First-principles data

tetragonal Ag2ZnGa (I-4m2, no. 119) by MACE-MPA-0 (machine-learned potential) → unit cell volume (Z = 2) 134.9 Å³, volume per atom 16.86 Å³
tetragonal LiMn2Rh3 (P4/mmm, no. 123) by PBEsol → unit cell volume (Z = 1) 75.90 Å³
tetragonal CdP2 (I4_122, no. 98) by PBEsol → unit cell volume 260.5 Å³, number of formula units Z 4, volume per atom 21.71 Å³
(H3O)2Sr(SO4)2 (R-3c) by r²SCAN+rVV10 → unit cell volume (hexagonal axes, Z = 6) 1097 Å³, volume per atom 9.620 Å³
PdNiSi2 (Pmc21) by rev-vdW-DF2 → unit cell volume (8 atoms) 108.0 Å³
monoclinic Ta2AsP (Pc, no. 7) by PET-OMAD-S (machine-learned potential) → unit cell volume 130.2 Å³, number of atoms in the cell 8
Mg2GeO4 (Fddd) by r²SCAN+D3(BJ) → unit cell volume 614.3 Å³, number of atoms in the cell 56
cubic Ru2Si (Fm-3m, no. 225) by LDA → unit cell volume (Z = 4) 169.4 Å³, volume per atom 14.11 Å³
hexagonal SiO2 (P6_322, no. 182) by B1WC → unit cell volume 191.9 Å³, number of atoms in the cell 12, volume per atom 16.00 Å³
monoclinic CdSiO3 (Cm, no. 8) by SevenNet-0 (machine-learned potential) → unit cell volume (20 atoms) 246.7 Å³, volume per atom 12.33 Å³
orthorhombic PbSiC (Imm2, no. 44) by rMS-RPBEl → unit cell volume 228.9 Å³, number of atoms in the cell 12, volume per atom 19.08 Å³
tetragonal YLuCuO2 (I4mm, no. 107) by MACE-MPA-0 (machine-learned potential) → unit cell volume 179.8 Å³, number of atoms in the cell 10